Computed values

Compound  Symmetry  Method  Result
monoclinic Ga2Si2O7  C2/m, no. 12  DFT-PBEsol  volume of the unit cell 229.1 Å³; number of atoms in the cell 22
monoclinic InS  C2/m, no. 12  rev-vdW-DF2  cell volume V (Z = 12) 606.2 Å³
tetragonal Li5Hg2Bi5  P4/mmm, no. 123  r2SCAN+rVV10  unit cell volume (12 atoms) 282.6 Å³
rhombohedral CuTlO2  R-3m, no. 166  PW91  unit-cell volume (hexagonal axes) 154.2 Å³; number of atoms in the cell 12
KBaTiTaO6  R3m  DFT-r2SCAN  volume of the conventional unit cell (hexagonal axes) 385.8 Å³; number of atoms in the cell 30; volume per atom 12.86 Å³
tetragonal SbAlPAs  P-4m2, no. 115  DFT-r2SCAN  unit cell volume 210.0 Å³; number of formula units Z 2
tetragonal Ru2IrCo  I4/mmm, no. 139  SevenNet-l3i5 (machine-learned potential)  volume of the unit cell 107.6 Å³; number of formula units Z 2
monoclinic BeCd5S4Se2  Cm, no. 8  DFT-PBEsol  unit cell volume 570.6 Å³; number of atoms in the cell 24; volume per atom 23.78 Å³